{"formula": "CsOH·3H2O", "sg": "P2_1/c, No. 14", "case": "(1 0 0) surface, outermost layer 2 H, subsurface OH, from the bulk band edges", "xc": "r²SCAN+rVV10", "surface ionization energy [eV]": 5.83}
{"formula": "Y3Mg3RhCuGa", "sg": "P-6", "xc": "r²SCAN", "plasma frequency [eV]": 3.45, "rms Fermi velocity [×10⁵ m/s]": 3.65, "resistivity times mean free path [×10⁻¹⁶ Ω m²]": 17.1, "lowest plasma frequency [eV]": 2.75, "highest plasma frequency [eV]": 4.54, "resistivity times mean free path along best axis [×10⁻¹⁶ Ω m²]": 9.85}
{"formula": "BaPdSb", "sg": "P-6m2, No. 187", "case": "(10-11) surface, outermost layer Pd, subsurface Ba and, on the other side, outermost layer Sb, subsurface Ba", "xc": "r²SCAN+rVV10", "mean surface energy [J/m²]": 0.80, "mean tensile surface stress averaged over directions [N/m]": 0.4}
{"formula": "Li4Gd3Pb4", "sg": "Immm, No. 71", "xc": "r²SCAN", "sizes of spin moments (with spin-orbit coupling, Gd) [μB]": 7.16}
{"formula": "Sr4OsN4", "sg": "P-1, No. 2", "xc": "r²SCAN", "volume [Å³ per atom]": 17.9}
{"formula": "BiSc4Te3", "sg": "Cmmm, No. 65", "xc": "r²SCAN+rVV10", "remark": "metallic, and in good metals electrons carry most of the heat", "bulk over shear modulus": 1.91, "longitudinal sound speed [km/s]": 4.30, "transverse sound speed [km/s]": 2.39, "mean sound speed [km/s]": 2.66, "Debye temperature [K]": 269, "minimum lattice thermal conductivity [W/(m K)]": 0.58}
{"formula": "fluorite-type CoSi2", "sg": "Fm-3m, No. 225", "case": "gap: HSE06", "xc": "an index that was given by hand", "remark": "with an index that was given by hand", "mask's difference in best focus between two pitches [nm]": 6.5, "thickness for an optical density of 3 at 193 nm [nm]": 51, "contrast of the mask's dense lines [%]": 98.5, "film's refractive index n at 193 nm": 2.77, "film's extinction coefficient k at 193 nm": 2.00}
{"formula": "Cs2Pt3Se4", "sg": "Fmmm", "xc": "r²SCAN50", "calculated smallest direct gap [eV]": 4.969}
{"formula": "NaTa(BO3)2", "sg": "R-3, No. 148", "xc": "r²SCAN shifted to the HSE06 gap", "refractive index at 589 nm (across c)": 1.87, "refractive index at 589 nm (along c)": 1.75}
{"formula": "Zn4Se3S", "sg": "R3m, No. 160", "xc": "r²SCAN", "static dielectric constant": 9.3}
{"formula": "Rb2S3", "sg": "Cmc2_1, No. 36", "case": "(0 1 0) surface, outermost layer Rb, subsurface Rb and 2 S", "xc": "r²SCAN+rVV10", "filled surface states above valence top [eV]": 0.30, "tensile surface stress averaged over directions [N/m]": 0.2}
{"formula": "KFeTiSe3", "sg": "P2_1/m, No. 11", "xc": "r²SCAN", "site moments (Fe) [μB]": 3.20, "site moments (Ti) [μB]": -0.59}
{"formula": "SrMg2F6", "sg": "P-31m, No. 162", "case": "(11-20) surface, 7.9 Å thick film", "xc": "GGA-PBEsol", "surface ionization energy [eV]": 8.35}
{"formula": "Na4SmDy3S8", "sg": "R-3m, No. 166", "xc": "r²SCAN", "hole mass (in the ab plane) [m_e]": 0.90, "hole mass (along c) [m_e]": 2.0}
{"formula": "MgZnTe2", "sg": "I-42d, No. 122", "case": "(1 0 2) surface, outermost layer Te, subsurface Mg2Zn2Te2, from the bulk band edges", "xc": "HSE", "surface electron affinity [eV]": 3.20}
{"formula": "Ti2Ga on InP(001)", "xc": "r²SCAN", "interface energy [J/m²]": -0.32}
{"formula": "Li5BO4", "sg": "Pbca, No. 61", "xc": "r²SCAN", "volume [Å³ per atom]": 7.8}
{"formula": "Ba3Eu2MoO9", "sg": "C2/m", "xc": "r²SCAN", "mean Bader charge (Ba) [e]": 1.59, "mean Bader charge (Eu) [e]": 2.02, "mean Bader charge (Mo) [e]": 2.88, "mean Bader charge (O) [e]": -1.30}
{"formula": "Na2AgBi", "sg": "Cmcm, No. 63", "xc": "r²SCAN", "formation energy [eV per atom]": -0.36}
{"formula": "Cs2LiScCl6", "sg": "R-3m", "case": "electrons", "xc": "HSE06 + SOC", "remark": "The electrons are so heavy that they may hop rather than move in bands, which the calculation assumes", "Seebeck coefficient at 600 K (doping 1e+18 per cm³) [μV/K]": -790, "Seebeck coefficient at 600 K (doping 1e+19 per cm³) [μV/K]": -591, "Seebeck coefficient at 600 K (doping 1e+20 per cm³) [μV/K]": -392, "Seebeck coefficient at 600 K (doping 1e+21 per cm³) [μV/K]": -192}
{"formula": "Sc4Hf3NbN8", "sg": "R-3m, No. 166", "xc": "r²SCAN", "interband ε2 (0.5 eV)": 26, "interband ε2 (0.75 eV)": 41, "interband ε2 (1 eV)": 31, "interband ε2 (1.25 eV)": 13, "interband ε2 (1.5 eV)": 6.4, "interband ε2 (2 eV)": 2.0}
{"formula": "RhSn2", "case": "(101)-oriented slab, roughly 11 Å in thickness, outermost Sn sites occupied by Pb", "xc": "MS-PBEl", "density of states within about 0.2 eV of the Fermi level [states/eV per atom]": 0.554}
{"formula": "AgTe", "sg": "Pnma, No. 62", "xc": "r²SCAN+rVV10", "electrons per atom (filled shells, Ag 4d)": 9.9, "band centre from the valence band top (filled shells, Ag 4d) [eV]": -4.25, "electrons per atom (filled shells, Te 5s)": 1.9, "band centre from the valence band top (filled shells, Te 5s) [eV]": -11.39, "electrons per atom (filled shells, Te 5p)": 4.4, "band centre from the valence band top (filled shells, Te 5p) [eV]": -2.99}
{"formula": "C6H16Cl6N4O4Re", "sg": "P-1", "xc": "r²SCAN+rVV10", "electron density of states mass [m_e]": 4.5, "effective density of conduction states at 300 K [per cm³]": 2.4e+20, "distance to the next conduction band of its spin [eV]": 0.00, "distance to the conduction bottom of the other spin [eV]": 0.49, "hole mass [m_e]": 17, "hole density of states mass [m_e]": 8.2}
{"formula": "LiRh2Si2", "sg": "P4/mbm", "case": "electrons", "xc": "r²SCAN + SOC", "remark": "The undoped crystal's own electrons and holes change the coefficient by 10 μV/K or more up to 10²¹ per cm³ at 300 K, up to 10²¹ at 600 K and up to 10²¹ at 900 K, and the second set's often at heavier doping and lower temperature too. Those values, of which some even have their sign reversed, hang on the overlap, and on giving electrons and holes the same relaxation time. HSE06 gives these bands no gap", "Seebeck coefficient at 900 K (doping 1e+18 per cm³) [μV/K]": 6, "Seebeck coefficient at 900 K (doping 1e+19 per cm³) [μV/K]": 5, "Seebeck coefficient at 900 K (doping 1e+20 per cm³) [μV/K]": 5, "Seebeck coefficient at 900 K (doping 1e+21 per cm³) [μV/K]": 3}
{"formula": "Ba2In2O5", "sg": "Pmm2, No. 25", "case": "temperature: 300 K", "xc": "r²SCAN", "lattice thermal conductivity [W/(m K)]": 2.5, "isotopically pure lattice thermal conductivity [W/(m K)]": 2.5, "lattice thermal conductivity in 100 nm grains [W/(m K)]": 1.9, "lattice thermal diffusivity [mm²/s]": 1.2, "isochoric heat capacity [MJ/(m³ K)]": 2.13, "heat capacity weighted anharmonic linewidth percent of frequency": 4.3}
{"formula": "ST12 Ge", "case": "-1.5% equibiaxial strain in (001)", "xc": "N12-SX", "calculated band gap [eV]": 1.07}
{"formula": "MgHfPd2", "sg": "Fm-3m, No. 225", "xc": "AM05", "lowest optical phonon at the zone centre (negative if imaginary) [cm⁻¹]": 103.4}
{"formula": "Ba2HfTiO6", "sg": "P4mm, No. 99", "xc": "r²SCAN+rVV10", "work of adhesion to Ag(111) by r2SCAN+rVV10 [J/m²]": 0.84, "wetting ratio with Ag(111) by r2SCAN+rVV10": 0.36}
{"formula": "HfZrTiN", "sg": "Cm, No. 8", "case": "superlattice with 1/1 periodicity", "xc": "vdW-DF-C09", "density of states within about 0.4 eV of the Fermi level [states/eV per atom]": 0.745}
{"formula": "Ba2FeO3F", "sg": "P4/nmm", "case": "(001) surface, ending in F over Ba, from the bulk band edges", "xc": "HSE", "surface ionization energy [eV]": 4.42}
{"formula": "Ag4AsPSe6", "sg": "Cm", "case": "(111) surface", "xc": "r²SCAN", "surface energy [J/m²]": 0.21}